Computed values

| Formula | Space group | Functional | Result |
|---|---|---|---|
| Hf2ZrSe4Te2 | C2/m | r2SCAN+D3(BJ) | unit cell volume 494.0 Å³; number of formula units Z 2 |
| Ru-Rh-Co compound RuRh2Co | R-3m, rhombohedral | DFT-PBEsol | unit cell volume (hexagonal axes, Z = 3) 154.0 Å³; volume per atom 12.84 Å³ |
| Mo-Co-Al compound Mo2Co2Al | Immm, orthorhombic | DFT (LDA) | unit cell volume (10 atoms) 128.3 Å³ |
| In2SeS | R3m, rhombohedral | PBEsol+D3(BJ) | unit cell volume (hexagonal axes) 312.3 Å³; number of atoms in the cell 12 |
| Al2GeO4F2 | P4_2/mnm, tetragonal | DFT-r2SCAN | unit cell volume (Z = 2) 166.3 Å³ |
| TaInN2O | C2/m, monoclinic | DFT-PBEsol | unit cell volume (Z = 4) 242.2 Å³; volume per atom 12.11 Å³ |
| Ti7Al | Fm-3m | DFT-r2SCAN | unit cell volume (Z = 4) 547.5 Å³; volume per atom 17.11 Å³ |
| hafnium metal | Im-3m, cubic | DFT-PBE | unit cell volume (2 atoms) 44.56 Å³ |